Ag2ZnSiO4 (Pc, monoclinic) was studied in r²SCAN, where its max. EO coefficient r_ij equals 5.83 pm/V, its maximum electro-optic figure of merit n³r equals 47.9 pm/V and its max. EO figure of merit n³r/ε_r (ε_r parallel to the field) equals 4.96 pm/V.
Within r²SCAN, rhombohedral tricalcium silicate (R3m, rhombohedral) is found to have a max. EO coefficient r_ij of 1.86 pm/V, a maximum electro-optic figure of merit n³r of 9.89 pm/V and a max. EO figure of merit n³r/ε_r (ε_r parallel to the field) of 0.91 pm/V.
MgCdSe2 (Pmc21) was studied in r2SCAN and r2SCAN+rVV10, where its max. EO coefficient r_ij equals 2.00 pm/V, its maximum electro-optic figure of merit n³r equals 23.5 pm/V and its max. EO figure of merit n³r/ε_r (ε_r parallel to the field) equals 2.84 pm/V.
boron oxyfluoride (BOF) (Cm, monoclinic) was studied in r2SCAN and r2SCAN+rVV10, where its max. EO coefficient r_ij equals 1.90 pm/V, its maximum electro-optic figure of merit n³r equals 6.31 pm/V and its max. EO figure of merit n³r/ε_r (ε_r parallel to the field) equals 1.49 pm/V.
Se2S (P2_1, monoclinic) was studied in r2SCAN and r2SCAN+rVV10, where its max. EO coefficient r_ij equals 7.11 pm/V, its maximum electro-optic figure of merit n³r equals 99.3 pm/V and its max. EO figure of merit n³r/ε_r (ε_r parallel to the field) equals 14.5 pm/V.
Within r²SCAN, Mg4CdS5 (I-4m2, tetragonal) is found to have a max. EO coefficient r_ij of 0.74 pm/V, a maximum electro-optic figure of merit n³r of 6.03 pm/V and a max. EO figure of merit n³r/ε_r (ε_r parallel to the field) of 0.89 pm/V.
Ag2In2GeS6 (Cc, monoclinic) was studied in r²SCAN, where its max. EO coefficient r_ij equals 2.68 pm/V, its maximum electro-optic figure of merit n³r equals 40.4 pm/V and its max. EO figure of merit n³r/ε_r (ε_r parallel to the field) equals 3.99 pm/V.
ZnAl2TeSe3 (P1, triclinic) was studied in r2SCAN and r2SCAN+rVV10, where its max. EO coefficient r_ij equals 3.23 pm/V, its maximum electro-optic figure of merit n³r equals 48.4 pm/V and its max. EO figure of merit n³r/ε_r (ε_r parallel to the field) equals 5.49 pm/V.